First-principles data

ordered PdGe0.25Si0.75 in Pm
functional: r2SCAN meta-GGA
E_hull: 30 meV atom⁻¹
E_coh per atom: 4.77 eV per atom
density of states at the Fermi level: 0.25 per eV per atom
bare Sommerfeld coefficient: 1.18 mJ/(mol K²)
crystallographic density D_x: 8.00 g cm⁻³

YZr11 in P6/mmm
functional: r2SCAN meta-GGA
E_hull: 66 meV atom⁻¹
E_coh per atom: 5.49 eV per atom
density of states at the Fermi level: 1.02 per eV per atom
bare Sommerfeld coefficient: 28.7 mJ/(mol K²)
crystallographic density D_x: 6.28 g cm⁻³

Sr2PdAu3Zn4 in P-4m2
functional: r2SCAN meta-GGA
E_hull: 24 meV atom⁻¹
E_coh per atom: 2.95 eV per atom
density of states at the Fermi level: 0.42 per eV per atom
bare Sommerfeld coefficient: 9.9 mJ/(mol K²)
crystallographic density D_x: 9.05 g cm⁻³
heat of formation with spin-orbit effects included: -0.573 eV per atom

CaHfZn17 in R3m
functional: r2SCAN meta-GGA
E_hull: 32 meV atom⁻¹
E_coh per atom: 1.93 eV per atom
density of states at the Fermi level: 0.23 per eV per atom
bare Sommerfeld coefficient: 10.5 mJ/(mol K²)
crystallographic density D_x: 7.68 g cm⁻³
heat of formation with spin-orbit effects included: -0.166 eV per atom

Ru2CuZn9 in P4/mmm
functional: r2SCAN meta-GGA
E_hull: 34 meV atom⁻¹
E_coh per atom: 2.60 eV per atom
density of states at the Fermi level: 0.38 per eV per atom
bare Sommerfeld coefficient: 10.8 mJ/(mol K²)
crystallographic density D_x: 8.84 g cm⁻³

ScMg2Ag in F-43m
functional: r2SCAN meta-GGA
E_hull: 8 meV atom⁻¹
E_coh per atom: 2.72 eV per atom
density of states at the Fermi level: 0.52 per eV per atom
bare Sommerfeld coefficient: 4.84 mJ/(mol K²)
crystallographic density D_x: 4.17 g cm⁻³

Fr5Ce2F12 in C2/m
functional: r²SCAN+U
E_hull: 5 meV atom⁻¹
density of states at the Fermi level: 0.53 per eV per atom
bare Sommerfeld coefficient: 23.8 mJ/(mol K²)
crystallographic density D_x: 6.18 g cm⁻³
density of states at the Fermi level with spin-orbit coupling: 0.53 per eV per atom

Pd4Cu3Ag in P4/mmm
functional: r2SCAN meta-GGA
E_hull: 41 meV atom⁻¹
E_coh per atom: 3.94 eV per atom
density of states at the Fermi level: 0.38 per eV per atom
bare Sommerfeld coefficient: 7.28 mJ/(mol K²)
crystallographic density D_x: 10.73 g cm⁻³

Ba2Mg12Zn7 in P-6
functional: r2SCAN meta-GGA
E_hull: 40 meV atom⁻¹
E_coh per atom: 1.77 eV per atom
density of states at the Fermi level: 0.41 per eV per atom
bare Sommerfeld coefficient: 20.2 mJ/(mol K²)
crystallographic density D_x: 3.55 g cm⁻³

Y2ScZnO in P4/mmm
functional: r2SCAN meta-GGA
E_hull: 56 meV atom⁻¹
E_coh per atom: 4.74 eV per atom
density of states at the Fermi level: 0.44 per eV per atom
bare Sommerfeld coefficient: 5.20 mJ/(mol K²)
crystallographic density D_x: 5.20 g cm⁻³

Mg3IrBi in Pmma
functional: r2SCAN meta-GGA
E_hull: 98 meV atom⁻¹
E_coh per atom: 3.16 eV per atom
density of states at the Fermi level: 0.28 per eV per atom
bare Sommerfeld coefficient: 3.35 mJ/(mol K²)
crystallographic density D_x: 7.26 g cm⁻³
heat of formation with spin-orbit effects included: -0.232 eV per atom

BiCu3O4 in Pm-3n
functional: r2SCAN meta-GGA
E_hull: 125 meV atom⁻¹
E_coh per atom: 3.93 eV per atom
density of states at the Fermi level: 0.33 per eV per atom
bare Sommerfeld coefficient: 6.24 mJ/(mol K²)
crystallographic density D_x: 8.32 g cm⁻³
heat of formation with spin-orbit effects included: -0.707 eV per atom

ScZr5C6 in C2/m
functional: r2SCAN meta-GGA
E_hull: 28 meV atom⁻¹
E_coh per atom: 7.42 eV per atom
density of states at the Fermi level: 0.24 per eV per atom
bare Sommerfeld coefficient: 6.7 mJ/(mol K²)
crystallographic density D_x: 6.09 g cm⁻³

LaMg2Rh in Cmcm
functional: r2SCAN meta-GGA
E_hull: 0.0 meV atom⁻¹
E_coh per atom: 3.68 eV per atom
density of states at the Fermi level: 0.64 per eV per atom
bare Sommerfeld coefficient: 6.00 mJ/(mol K²)
crystallographic density D_x: 5.21 g cm⁻³

Li4Ga in R-3m
functional: r2SCAN meta-GGA
E_hull: 4 meV atom⁻¹
E_coh per atom: 2.02 eV per atom
density of states at the Fermi level: 0.31 per eV per atom
bare Sommerfeld coefficient: 3.65 mJ/(mol K²)
crystallographic density D_x: 1.97 g cm⁻³

FeCoP2 in P21/m
functional: r2SCAN meta-GGA
E_hull: 5 meV atom⁻¹
E_coh per atom: 4.52 eV per atom
density of states at the Fermi level: 0.23 per eV per atom
bare Sommerfeld coefficient: 2.16 mJ/(mol K²)
crystallographic density D_x: 6.56 g cm⁻³

BaCaPdZn in R3m
functional: r²SCAN+rVV10
E_hull: 53 meV atom⁻¹
E_coh per atom: 3.07 eV per atom
density of states at the Fermi level: 0.56 per eV per atom
bare Sommerfeld coefficient: 5.32 mJ/(mol K²)
crystallographic density D_x: 4.48 g cm⁻³

NbRhAl2 in P4/mmm
functional: r2SCAN meta-GGA
E_hull: 35 meV atom⁻¹
E_coh per atom: 5.53 eV per atom
density of states at the Fermi level: 0.35 per eV per atom
bare Sommerfeld coefficient: 3.28 mJ/(mol K²)
crystallographic density D_x: 6.95 g cm⁻³

Ca2AlTiO6 in P21/c
functional: r2SCAN meta-GGA
E_hull: 78 meV atom⁻¹
E_coh per atom: 6.09 eV per atom
density of states at the Fermi level: 0.40 per eV per atom
bare Sommerfeld coefficient: 9.3 mJ/(mol K²)
crystallographic density D_x: 3.88 g cm⁻³

La2Rh3ZnSn4 in P-4m2
functional: r2SCAN meta-GGA
E_hull: 45 meV atom⁻¹
E_coh per atom: 4.60 eV per atom
density of states at the Fermi level: 0.58 per eV per atom
bare Sommerfeld coefficient: 13.7 mJ/(mol K²)
crystallographic density D_x: 8.43 g cm⁻³
heat of formation with spin-orbit effects included: -0.729 eV per atom

K5BaI6 in C2/m
functional: r²SCAN+rVV10
E_hull: 58 meV atom⁻¹
E_coh per atom: 2.91 eV per atom
density of states at the Fermi level: 0.44 per eV per atom
bare Sommerfeld coefficient: 12.5 mJ/(mol K²)
crystallographic density D_x: 3.53 g cm⁻³
heat of formation with spin-orbit effects included: -1.601 eV per atom

Ti4Ru3Rh in Pmmm
functional: r2SCAN meta-GGA
E_hull: 7 meV atom⁻¹
E_coh per atom: 6.21 eV per atom
density of states at the Fermi level: 0.37 per eV per atom
bare Sommerfeld coefficient: 7.04 mJ/(mol K²)
crystallographic density D_x: 8.57 g cm⁻³

La3PSe2 in Immm
functional: r²SCAN+rVV10
E_hull: 2 meV atom⁻¹
E_coh per atom: 5.79 eV per atom
density of states at the Fermi level: 0.43 per eV per atom
bare Sommerfeld coefficient: 6.06 mJ/(mol K²)
crystallographic density D_x: 6.00 g cm⁻³

Sc3PtIn3Ge2 in P-62m
functional: r2SCAN meta-GGA
E_hull: 64 meV atom⁻¹
E_coh per atom: 4.33 eV per atom
density of states at the Fermi level: 0.59 per eV per atom
bare Sommerfeld coefficient: 12.51 mJ/(mol K²)
crystallographic density D_x: 7.54 g cm⁻³
heat of formation with spin-orbit effects included: -0.694 eV per atom

LaMo2Ge2C in P4/mmm
functional: r2SCAN meta-GGA
E_hull: 11 meV atom⁻¹
E_coh per atom: 5.55 eV per atom
density of states at the Fermi level: 0.47 per eV per atom
bare Sommerfeld coefficient: 6.72 mJ/(mol K²)
crystallographic density D_x: 7.95 g cm⁻³

Pd3RhTe8 in C2/m
functional: r²SCAN+rVV10
E_hull: 1 meV atom⁻¹
E_coh per atom: 3.65 eV per atom
density of states at the Fermi level: 0.33 per eV per atom
bare Sommerfeld coefficient: 9.2 mJ/(mol K²)
crystallographic density D_x: 8.18 g cm⁻³
heat of formation with spin-orbit effects included: -0.378 eV per atom

CoNiSb4 in P2/m
functional: r2SCAN meta-GGA
E_hull: 33 meV atom⁻¹
E_coh per atom: 3.41 eV per atom
density of states at the Fermi level: 0.26 per eV per atom
bare Sommerfeld coefficient: 3.72 mJ/(mol K²)
crystallographic density D_x: 8.09 g cm⁻³
heat of formation with spin-orbit effects included: -0.144 eV per atom

Nb4Ni in Fmmm
functional: r2SCAN meta-GGA
E_hull: 59 meV atom⁻¹
E_coh per atom: 6.12 eV per atom
density of states at the Fermi level: 0.96 per eV per atom
bare Sommerfeld coefficient: 11.25 mJ/(mol K²)
crystallographic density D_x: 8.68 g cm⁻³

YNi2Si3 in I4/mmm
functional: r2SCAN meta-GGA
E_hull: 42 meV atom⁻¹
E_coh per atom: 5.28 eV per atom
density of states at the Fermi level: 0.47 per eV per atom
bare Sommerfeld coefficient: 6.66 mJ/(mol K²)
crystallographic density D_x: 5.36 g cm⁻³

antiperovskite Yb3SnO in Pm-3m
functional: r2SCAN meta-GGA
E_hull: 0.0 meV atom⁻¹
E_coh per atom: 4.21 eV per atom
density of states at the Fermi level: 0.39 per eV per atom
bare Sommerfeld coefficient: 4.60 mJ/(mol K²)
crystallographic density D_x: 10.08 g cm⁻³
heat of formation with spin-orbit effects included: -1.761 eV per atom

SrGa2Al2 in P4/nmm
functional: r2SCAN meta-GGA
E_hull: 27 meV atom⁻¹
E_coh per atom: 3.34 eV per atom
density of states at the Fermi level: 0.19 per eV per atom
bare Sommerfeld coefficient: 2.20 mJ/(mol K²)
crystallographic density D_x: 4.40 g cm⁻³

CoNi2 in P21/m
functional: r2SCAN meta-GGA
E_hull: 26 meV atom⁻¹
E_coh per atom: 4.67 eV per atom
density of states at the Fermi level: 1.07 per eV per atom
bare Sommerfeld coefficient: 7.56 mJ/(mol K²)
crystallographic density D_x: 9.24 g cm⁻³